{"compound": "Y2InCu3O6", "space_group": "C2/m", "method": "HSE", "remark": "doubtful: it includes the strain energy of another functional's geometry", "mixing enthalpy with respect to R-3m YCuO2 and R-3m InCuO2 [meV per atom]": 21.21}